compound & space group & functional & unit cell volume (hexagonal axes) [Å³] & number of formula units Z & volume per atom [Å³] \\
\hline
lead zirconium sulfide (PbZrS3) & R3m & rev-vdW-DF2 & 369.3 & 3 & 24.62 \\